Within PBEsol, zinc tantalate (ZnTa₂O₆) (C2) is found to have a k (193 nm) of 1.500 and a mean long-wavelength refractive index of 2.139.